GGA-PBEsol run on Al3Ga2Sb5 (space group I-4m2) finished: cell volume = 578.5 Å³, number of formula units Z = 2, volume per atom = 28.93 Å³